* tetragonal PbTe2 (I4/mcm, tetragonal), +6.75% shear strain between [110] and [001]: DFT-LDA lowest optical phonon at the zone centre (negative if imaginary) -28.42 cm⁻¹
* triclinic C7H3Cl2NO (P-1, triclinic): r2SCAN+rVV10 shifted to the HSE06 gap refractive index at 589 nm (at 17° from a) 1.59, refractive index at 589 nm (nearly perpendicular to the ab plane) 1.92, refractive index at 589 nm (at 7° from b) 2.22
* orthorhombic AgGaP2S6 (Pbca, orthorhombic): r2SCAN+rVV10 mean Bader charge (Ag) 0.47 e, mean Bader charge (Ga) 1.30 e, mean Bader charge (P) 1.31 e, mean Bader charge (S) -0.73 e
* tetragonal Ir5Pt3 (I-4m2, tetragonal): optPBE-vdW calculated band gap 0.00 eV
* monoclinic CaAg2Ga3 (C2/m, monoclinic): r²SCAN mean Bader charge (Ca) 1.39 e, mean Bader charge (Ag) -0.53 e, mean Bader charge (Ga) -0.11 e
* monoclinic Ba2PdOsO6 (C2/m, monoclinic): r²SCAN plasma frequency 0.26 eV, rms Fermi velocity 1.04 ×10⁵ m/s, resistivity times mean free path 877 ×10⁻¹⁶ Ω m², lowest plasma frequency 0.17 eV, highest plasma frequency 0.29 eV, resistivity times mean free path along best axis 682 ×10⁻¹⁶ Ω m²
* tetragonal Cs2RbMn2F7 (I4/mmm, tetragonal): r2SCAN+U vibrational free energy (50 K) 33 meV/atom, vibrational free energy (100 K) 29 meV/atom, vibrational free energy (200 K) 10 meV/atom, vibrational free energy (298 K) -20 meV/atom, vibrational free energy (600 K) -154 meV/atom, vibrational free energy (1000 K) -390 meV/atom
* HfRh (Pnma): r²SCAN plasma frequency 3.18 eV, rms Fermi velocity 4.32 ×10⁵ m/s, resistivity times mean free path 22.7 ×10⁻¹⁶ Ω m², lowest plasma frequency 2.62 eV, highest plasma frequency 3.69 eV, resistivity times mean free path along best axis 17.7 ×10⁻¹⁶ Ω m²